First-principles data

At the Meep, on r²SCAN level, cubic Ba₆Sr₂Ni in Fm3̄m shows a wire-grid polarizer extinction ratio at 193 nm of -6.8 dB and an optical transmission through the wire-grid polarizer (WGP) at 193 nm of 6 %.